Computed values

Crystal  Space group  Theory  Remark  Result
glassy Si0.51B0.29Ba0.2O1.18N0.31  -  r2SCAN+rVV10  a learned potential made the glass  κ_min (Cahill-Pohl, 300 K) 0.83 W/m-K; high-temperature amorphous limit of thermal conductivity (Cahill–Pohl) 0.90 W/m-K; P-wave velocity V_P 4.61 km s⁻¹; shear sound velocity 2.49 km s⁻¹
CaLaTaO4F2  P-1  HSEsol  -  calculated smallest direct band-gap energy E_g,dir 6.15 eV; density ρ 6.31 g/cc; E_compound − E_competing phases 39 meV per atom
Mg2Ag8Al  Immm  DFT (r2SCAN)  -  real part of the dielectric function at 633 nm -20; imaginary part of the relative permittivity at 633 nm 6.7
MeCN  No. 36  r2SCAN + SOC  -  valence-band spin splitting Δ_v 0.00 meV; magnitude of the conduction-band spin splitting 0.00 meV
Cr6ErGe6  No. 38  DFT (r2SCAN)  -  highest spin magnetic moment μ_spin in any atom-centred sphere with 4f moments left out 2.77 μ_B
BiSn4Sb5  No. 139  r2SCAN+rVV10  -  N(E_F) including spin-orbit coupling 0.45 per eV per atom
BaTi4O9  Pmmn  DFT (r2SCAN)  -  elastic stiffness C44 50.7 GPa; elastic stiffness C55 62.5 GPa; elastic stiffness C66 42.0 GPa
SrCaGa4  Imm2  DFT (r2SCAN)  -  ħω_p (intraband, unscreened) 2.82 eV; unscreened plasma energy (minimum over polarisation directions) 2.43 eV; energy of the lowest-lying plasmon 12.74 eV; absorptance averaged over the solar spectrum in the opaque limit 43 %; fraction of daylight transmitted by a 10-nm-thick film 14 %; spectral width of the indefinite-permittivity range 0.00 eV